Calculated properties

Crystal & Space group & Functional & Remark & Result \\
\hline
Ni₅Mn₂O₈ (nickel manganese oxide) & Immm & DFT (r2SCAN) & - & volume of the unit cell (Z = 2) 291.9 Å³ \\
CoAl₇ intermetallic & C2/m & DFT (PBEsol) & - & volume of the unit cell 237.2 Å³; number of formula units Z 2; volume per atom 14.83 Å³ \\
ZrTi₂CuN (zirconium titanium copper nitride) & P4/mmm & DFT (LDA) & - & volume of the unit cell (5 atoms) 69.78 Å³ \\
Sr₂NI & R-3m & CHGNet 0.3.0 (machine-learned potential) & - & volume of the unit cell (hexagonal axes) 333.9 Å³; number of formula units Z 3 \\
CaBaB₂O₅ & C2 & SevenNet-0 (machine-learned potential) & - & volume of the unit cell 257.2 Å³; number of atoms in the cell 18 \\
LaTa₄O₁₂ (lanthanum tantalum oxide) & Im-3m & DFT (r2SCAN) & - & volume of the unit cell (Z = 2) 489.6 Å³ \\
TiCrCN & R3m & DFT (PBEsol) & not the ground state & volume of the unit cell (hexagonal axes) 107.5 Å³; number of formula units Z 3 \\
Sr₃IrFeO₆ (strontium iridium iron oxide) & R-3c & PBE+U & - & volume of the unit cell (hexagonal axes, Z = 6) 912.8 Å³ \\
Al₄PAs₃ & Amm2 & LAK & - & volume of the unit cell 365.0 Å³; number of formula units Z 2 \\
SrCuAs (strontium copper arsenide) & P6₃/mmc & DFT (r2SCAN) & - & volume of the unit cell (Z = 2) 133.8 Å³ \\
Sc2Mo3N6 & P63/mcm & DFT (r2SCAN) & - & volume of the unit cell 236.5 Å³; number of atoms in the cell 22 \\
Mg₃SeS₂ & P-3m1 & DFT (r2SCAN) & - & volume of the unit cell 111.3 Å³; number of atoms in the cell 6; volume per atom 18.55 Å³ \\
GeSiO₄ & I4₁md & CHGNet 0.3.0 (machine-learned potential) & - & volume of the unit cell 212.5 Å³; number of formula units Z 4; volume per atom 8.854 Å³ \\
RhAsS & Pmn2₁ & DFT (r2SCAN) & - & volume of the unit cell 100.9 Å³; number of formula units Z 2; volume per atom 16.82 Å³ \\
Nb₅WMo₄ intermetallic & P4/mmm & DFT (LDA) & - & volume of the unit cell 160.7 Å³; number of formula units Z 1; volume per atom 16.07 Å³ \\
HfCo2Al5 & I4/mmm & DFT (PBEsol) & - & volume of the unit cell (Z = 2) 225.2 Å³; volume per atom 14.08 Å³ \\
TiRuPdPt intermetallic & Pmmm & DFT (PBEsol) & - & volume of the unit cell 56.96 Å³; number of atoms in the cell 4 \\
Li₇Al intermetallic & P-1 & hybrid DFT (HSE06) & - & volume of the unit cell (8 atoms) 146.7 Å³; volume per atom 18.33 Å³ \\
NbW3CN3 & P3m1 & AM05 & - & volume of the unit cell 82.53 Å³; number of atoms in the cell 8 \\
BaMgAu₂Al₂ intermetallic & P-3m1 & hybrid DFT (HSE06) & - & volume of the unit cell 140.1 Å³; number of formula units Z 1; volume per atom 23.35 Å³ \\
Mg3LiAg2 & P4/mmm & OFR2 & - & volume of the unit cell 108.0 Å³; number of atoms in the cell 6; volume per atom 18.01 Å³ \\
RhCu₂Al intermetallic & F-43m & DFT (PBEsol) & - & volume of the unit cell (16 atoms) 199.7 Å³ \\
Na₂BeO₂ (sodium beryllium oxide) & Ibam & DFT (r2SCAN) & - & volume of the unit cell (20 atoms) 202.2 Å³ \\
Y₂Au₆Cd intermetallic & Fmmm & DFT (r2SCAN) & - & volume of the unit cell 725.8 Å³; number of atoms in the cell 36 \\